Calculated properties

According to r²SCAN, MnSc2O4 (space group Fd-3m) has a net magnetization of 0.00 μB/atom.